First-principles data

Sn2Ge9Si (P3m1)
functional: r²SCAN
lowest zone-centre optic mode frequency (negative when imaginary): 36.07 cm⁻¹

Ni₃Se₂(011̄2)/B(112̄0) interface
functional: r2SCAN+rVV10
remark: this method failed a lab check: work of separation
work of separation per unit area: 2.41 J m⁻²

NbPd₄ (I4/m), (001) in-plane biaxial strain of -1.5%
functional: PBEsol+DMFT
largest paramagnetic-state d-shell local moment at long times: 0.178 μ_B
largest instantaneous d-electron local moment: 1.754 μ_B
m*/m_band: 1.107

Mg₂AuAlSe₄ (I4̄2m)
functional: r2SCAN+rVV10
distance to the convex hull: 74 meV/atom
cohesive energy of the solid: 3.74 eV atom⁻¹
calculated density: 4.90 g/cm3
formation enthalpy with spin-orbit coupling: -0.985 eV atom⁻¹

HfTiVS₄Te₂ (Cm)
functional: PET-OMat-S (machine-learned potential)
remark: doubtful: it includes the strain energy of another functional's geometry
ΔE_mix vs. C2/m Hf₂VS₄Te₂ and C2/m Ti₂VS₄Te₂: 13.17 meV/atom

Er₅Mo₂O₁₂ (C2)
functional: r2SCAN+U
energy offset ΔE to the next same-spin valence band: 0.82 eV

Cr₂MoCo₅ (Cmmm)
functional: HSE
electronic DOS in a window of about ±0.2 eV centered on the Fermi energy: 0.588 states/eV per atom

half-Heusler ZrCoBi, (110)-oriented surface, ZrCoBi termination above ZrCoBi, from the bulk band edges
functional: r²SCAN
E_vac − E_VBM: 4.2 eV

TmRh₃C (Pm3̄m)
functional: r²SCAN
electrical resistivity due to phonon scattering at 300 K in the direction of highest conductivity (r²SCAN plus any spin-orbit coupling correction): 27.15 micro-ohm cm

zinc aluminum sulfide (ZnAl₂S₄) (Fd3̄m), Li atom occupying a Zn lattice site (Li(Zn))
functional: r2SCAN with HSE06 band edges
transition level (-/+) above E_v: 0.47 eV
transition level (-/+) below E_c: 2.96 eV

YScZr₂N₄ (R3̄m), spin-orbit: if heavy
functional: r²SCAN
Allen–Dynes logarithmic average frequency: 38.9 meV
clean-limit London penetration depth (r2SCAN, with any spin-orbit correction): 38 nm
r2SCAN superconducting coherence length in the clean limit, including any spin-orbit correction: 419 nm
superconducting gap variation across the Fermi surface (r2SCAN, SOC-corrected where applicable): 40 %
electron–phonon coupling constant times mean square phonon energy (r2SCAN, including any spin–orbit correction): 965 meV²

NaGdAs2O7 (C2)
functional: r²SCAN
conduction-band density-of-states effective mass: 0.35 m_e
300 K effective density of conduction-band states N_C: 5.1e+18 cm^-3
gap to the next-higher conduction band in the same spin channel: 0.88 eV
energy offset to the CBM of the other spin channel: 0.05 eV
hole effective mass: 5.4 m_e
effective hole mass for density of states calculations: 4.0 m_e

In₄GeS₄ (Pa3̄)
functional: r2SCAN with spin–orbit coupling
Seebeck coefficient S of the undoped material at 900 K: -754 uV/K

C17H18FeO (P1)
functional: r2SCAN+rVV10 shifted to the HSE06 gap
n (λ = 589 nm, E at 38° to c): 1.73
index of refraction at 589 nm along a principal axis tilted 31° from a: 1.82
n(589 nm) at 43° from the b axis: 1.83

BaFe₂(SeO₃)₄ (P2/c), (001)-oriented surface, O (out of SeO) termination above a half layer of Ba, Se (out of SeO) and O, from the bulk band edges
functional: r2SCAN+U
E_vac − E_VBM: 6.6 eV

ZrFeCoP₂ (I4̄m2)
functional: r²SCAN
remark: metallic, and in good metals electrons carry most of the heat
B/G ratio: 1.86
longitudinal speed of sound: 6.89 km s⁻¹
v_t: 3.86 km s⁻¹
average sound velocity: 4.29 km s⁻¹
Debye temperature θ_D: 546 K
κ_L,min: 1.5 W/m-K

a-ZrO₂ with a crystalline MoAlC₂ metal gate, with 7 interfacial O atoms per nm²
functional: r2SCAN with HSE06 band edges
remark: a learned potential made the glass; doubtful
hole barrier height: 4.076 eV

mercuric cyanamide (HgCN₂) (P2₁/c)
functional: r2SCAN+rVV10 shifted to the HSE06 gap
long-wavelength refractive index: 2.11
high-frequency relative permittivity: 4.46
n(589 nm): 2.19
birefringence Δn at long wavelengths: 0.697
optical anisotropy Δn (589 nm): 0.782
Abbe's number: 20

KRhTe₂ (R3̄m)
functional: PET-OMat-S (machine-learned potential)
remark: without LO-TO splitting
highest optical phonon frequency at Γ: 191 cm⁻¹

ordered GaAs₀.₈₇₅P₀.₁₂₅ (F4̄3m), (100)-oriented surface, a half layer of Ga termination above 4 As, from the bulk band edges
functional: r²SCAN
E_vac − E_VBM: 4.8 eV

AgCd₂GaS₄ (I4̄2m), hole transport
functional: HSE06 with spin–orbit coupling
absolute Seebeck coefficient S(T = 600 K) at doping level N = 1e+18 cm⁻³: 720 uV/K
absolute Seebeck coefficient S(T = 600 K) at doping level N = 1e+19 cm⁻³: 522 uV/K
absolute Seebeck coefficient S(T = 600 K) at doping level N = 1e+20 cm⁻³: 329 uV/K
absolute Seebeck coefficient S(T = 600 K) at doping level N = 1e+21 cm⁻³: 161 uV/K

Gd3Ga5O12 (Ia-3d)
functional: r²SCAN
vib. free energy (50 K): 66 meV/atom
vib. free energy (100 K): 64 meV/atom
vib. free energy (200 K): 55 meV/atom
vib. free energy (298 K): 39 meV/atom
vib. free energy (600 K): -46 meV/atom
vib. free energy (1000 K): -216 meV/atom

NiCuAl₃ (P3m1), neutral antisite Cu on the Al sublattice (Cu(Al)) (next to 6 Al, 3 Cu and 3 Ni), 30-atom supercell, referenced to the pure elements
functional: r²SCAN
formation enthalpy: 0.7 eV

Au8Zn2Sb (C2/m)
functional: r²SCAN
gold 5d density of states at the Fermi energy per eV per gold atom: 0.070
zinc 3d density of states at the Fermi energy per eV per zinc atom: 0.005
antimony 5s density of states at the Fermi energy per eV per antimony atom: 0.049
antimony 5p density of states at the Fermi energy per eV per antimony atom: 0.55